Simulation summary

PET-MAD-S 1.6 (machine-learned potential) predicts that Ta6MoRh [Cmmm] has a lowest q = 0 optical phonon frequency ν_opt (minus sign if imaginary) of 95.33 1/cm.
r²SCAN predicts that CdMgSSe [R3m] has a lowest q = 0 optical phonon frequency ν_opt (minus sign if imaginary) of 30.87 1/cm, a mean high-frequency relative permittivity of 4.915 and a polarization-averaged long-wavelength refractive index of 2.217.
r²SCAN predicts that Cu2CaGeTe4 [I-42m] has a lowest q = 0 optical phonon frequency ν_opt (minus sign if imaginary) of 27.86 1/cm.
r²SCAN predicts that tetragonal CuAu2Zn [No. 119] has a lowest q = 0 optical phonon frequency ν_opt (minus sign if imaginary) of 81.00 1/cm, an ab-plane electron-phonon resistivity at 300 K of 7.162 uOhm cm, a c-axis resistivity due to electron-phonon scattering at 300 K of 6.069 uOhm cm, an e-ph coupling constant of 0.386 and an electron mean free path (EMFP) at 300 K of 13.10 nm.
HSE06 gives rhombohedral LaAuO2 [No. 166] a lowest q = 0 optical phonon frequency ν_opt (minus sign if imaginary) of 84.55 1/cm.
PBEsol predicts that cubic silicon dioxide (SiO2) [No. 230] has a lowest q = 0 optical phonon frequency ν_opt (minus sign if imaginary) of 16.96 1/cm, a mean high-frequency relative permittivity of 2.054, a polarization-averaged long-wavelength refractive index of 1.433 and a birefringence Δn (ne − no) of 0.000. When SiO2 (amorphous) is measured, the electronic permittivity is 2.15 (high-frequency dielectric constant). When SiO2 (amorphous, vitreous silica) is measured, the refractive index is 1.45. When SiO2 (quartz (amethyst), P3121) is measured, the size of the birefringence is 0.009 (single crystal).
HSE06 gives orthorhombic NbRuPtPd [No. 47] (remark: doubtful: differences from other cells or methods may come from unequal k-meshes, smearings or other settings) a lowest q = 0 optical phonon frequency ν_opt (minus sign if imaginary) of 92.59 1/cm.
r²SCAN gives tetragonal Na2InGaSe4 [No. 82] a lowest q = 0 optical phonon frequency ν_opt (minus sign if imaginary) of 54.52 1/cm, a mean high-frequency relative permittivity of 4.899, a polarization-averaged long-wavelength refractive index of 2.213 and a birefringence Δn (ne − no) of 0.027.